Computed values

Formula & Space group & Functional & Reflectivity (450 nm) [%] & Reflectivity (550 nm) [%] & Reflectivity (633 nm) [%] & Reflectivity (650 nm) [%] \\
\hline
Zr3PbO & Cmcm & DFT-r2SCAN & 46 & 51 & 51 & 51 \\
Ta3Ge2 & P4/mbm & DFT-r2SCAN & 47 & 54 & 57 & 57 \\